{"formula": "chalcopyrite CdSiAs2", "xc": "DFT-PBEsol", "volume [A^3/atom]": 23.7}
{"formula": "IrAs3O9", "sg": "C2/c", "xc": "DFT-r2SCAN", "volume [A^3/atom]": 13.9}
{"formula": "BaAgGa3", "sg": "I-4m2", "xc": "AM05", "volume [A^3/atom]": 22.1}
{"formula": "BaNdGaO4", "sg": "P212121", "case": "O vacancy, site 4a at 0.24 0.45 0.3", "xc": "DFT-HSE06", "remark": "further charges may be stable; 4f levels left out", "trap level E_t − E_v (+2/0) [eV]": 3.31, "trap depth E_c − E_t (+2/0) [eV]": 2.16}
{"formula": "GeO2", "case": "F hopping between interstitial positions, rutile, singly negative", "xc": "RPA+ on HSE06's orbitals", "remark": "this method missed its lab check", "migration energy barrier in the [0 0 1] direction [eV]": 0.07}
{"formula": "SnSeTe", "sg": "I212121", "xc": "GW (G0W0 from r2SCAN)", "calculated min. direct gap [eV]": 2.283, "median energy of optical excitations [eV]": 5.244}
{"formula": "LaLu3O6", "sg": "Cm", "xc": "r2SCAN+D4", "calculated VBM–CBM gap [eV]": 3.90}
{"formula": "SiC(110) [F-43m]/TiO2(110) [P42/mnm] interface", "xc": "r2SCAN+rVV10", "work of separation W_sep [J/m^2]": 1.55, "smallest cross-interface atomic separation [angstrom]": 1.43, "interface dipole potential step ΔV [eV]": -0.0286}